hybrid DFT (HSE06) gives Ag2 Mg1 Se3 Si1 Te1 [Cm, No. 8] an average distance from the Te site to its first coordination shell of 2.508 angstrom. DFT (r2SCAN) gives MgZnSeS [P3m1] a specific heat at constant volume at 298 K of 0.453 kJ/(kg K). DFT (r2SCAN) gives Ga1 Pt2 Zr1 [P6_3/mmc, No. 194] a real part of the dielectric constant at a wavelength of 633 nm of 8.0 and an imaginary part of the dielectric function at 633 nm of 10. r2SCAN+U gives Cu1 Hg1 O2 [P4_12_12, No. 92] a computed direct gap Eg^dir of 1.54 eV. hybrid DFT (HSE06) gives F6 Mo1 Pb1 Rb1 [Imma, No. 74] a largest magnitude of the magnetisation integrated over one Mo-centred atomic sphere of 1.71 μB. hybrid DFT (HSE06) predicts that Ru3 Ti5 [P4/mmm, No. 123] ((100) in-plane biaxial strain of +2.4%) has a computed band gap of 0.00 eV. hybrid DFT (HSE06) gives substitutional N on the O site in calcite-type indium borate [R-3c, No. 167] a (1−/0) charge transition level above the VBM of 2.81 eV and a (1−/0) charge transition level below the CBM of 1.90 eV. PET-OMAD-S (machine-learned potential) predicts that Au1 Br2 Cl1 Rb4 [P2/m, No. 10] has a polycrystalline shear modulus in the Voigt-Reuss-Hill approximation of 6.97 GPa, a Young's modulus E in the Hill approximation of 17.90 GPa, a νH of 0.284, a longitudinal wave speed cL in a polycrystal of 2.433 km/s, a transverse sound velocity vt of the polycrystalline aggregate of 1.335 km/s and a Debye temperature from elastic constants of 130.7 K. r2SCAN with spin–orbit coupling gives Ge3 La6 S14 [P3, No. 143] a spin splitting ΔEVB of 8 meV and a CB spin splitting of 1 meV. DFT (r2SCAN) gives KNaLaNbO5 [P4/nmm] an elastic constant C11 of 176 GPa, an elastic constant C12 of 39.8 GPa, an elastic constant C13 of 46.0 GPa, an elastic constant C33 of 111 GPa, an elastic constant C44 of 30.8 GPa and an elastic constant C66 of 28.6 GPa. DFT (r2SCAN) gives B2 Co2 Mg1 [I4/mmm, No. 139] a formation enthalpy of -0.23 eV per atom. DFT-PBEsol gives Al2 Cu1 Pd1 Sc2 [C2/m, No. 12] a lowest zone-center optical phonon frequency (negative if imaginary) of 98.58 cm-1.